Simulation summary

We ran DFT-r2SCAN on Pd₂TiIn (P6₃/mmc) and found that its DOS(E_F) is 0.31 per eV per atom.
When MgZr5Sn3 (P63/mcm) is calculated with DFT-r2SCAN, the DOS(E_F) is 0.77 per eV per atom.
When CaScZn₁₇ (R3m) is calculated with DFT-r2SCAN, the DOS(E_F) is 0.24 per eV per atom.
We ran DFT-r2SCAN on Pt₆B (Fddd) and found that its DOS(E_F) is 0.98 per eV per atom.
When Rh₄Ge₃As (Pm) is calculated with DFT-r2SCAN, the DOS(E_F) is 0.27 per eV per atom.
When Ba₂Pd₅B₄ (C2/m) is calculated with DFT-r2SCAN, the DOS(E_F) is 0.30 per eV per atom.
When Ta₅W₄Cu (P4/mmm) is calculated with DFT-r2SCAN, the DOS(E_F) is 0.85 per eV per atom.
When Th(BH₄)₃ (Fm-3c) is calculated with DFT-r2SCAN, the DOS(E_F) is 0.25 per eV per atom.
We ran r²SCAN+U on YbV₂O₆ (C2/m) and found that its DOS(E_F) is 0.42 per eV per atom.
We ran DFT-r2SCAN on Li3Ni3Sn2 (R3m) and found that its DOS(E_F) is 0.42 per eV per atom.
When Sc₂PdCuIn₄ (Amm2) is calculated with DFT-r2SCAN, the DOS(E_F) is 0.36 per eV per atom.
When NiGaAl (Pnma) is calculated with DFT-r2SCAN, the DOS(E_F) is 0.35 per eV per atom.
When Y₂MgPd₂ (P4/mbm) is calculated with DFT-r2SCAN, the DOS(E_F) is 0.71 per eV per atom.
We ran DFT-r2SCAN on Sm₂Re₃Si₅ (P4/mnc) and found that its DOS(E_F) is 0.36 per eV per atom.
We ran DFT-r2SCAN on FeAgAl₂ (P4/mmm) and found that its DOS(E_F) is 0.30 per eV per atom.
When SrCa₂LaIn₄ (R-3m) is calculated with DFT-r2SCAN, the DOS(E_F) is 0.57 per eV per atom.
We ran r²SCAN+rVV10 on SnSbTe₂ (P4/mmm) and found that its DOS(E_F) is 0.58 per eV per atom.
We ran DFT-r2SCAN on YIn₈ (I4/mmm) and found that its DOS(E_F) is 0.45 per eV per atom.
We ran DFT-r2SCAN on SrCo₃As₂ (P-1) and found that its DOS(E_F) is 0.43 per eV per atom.
When Cu₂RhSn (P4/mmm) is calculated with DFT-r2SCAN, the DOS(E_F) is 0.56 per eV per atom.
We ran DFT-r2SCAN on LaMgAu2Al2 (P-3m1) and found that its DOS(E_F) is 0.49 per eV per atom.
We ran DFT-r2SCAN on LaRhPN (P4/nmm) and found that its DOS(E_F) is 0.42 per eV per atom.
When Ti2Pd2Zn3 (C2/m) is calculated with DFT-r2SCAN, the DOS(E_F) is 0.35 per eV per atom.
We ran r²SCAN+rVV10 on Y8As3PSe3 (R-3m) and found that its DOS(E_F) is 0.45 per eV per atom.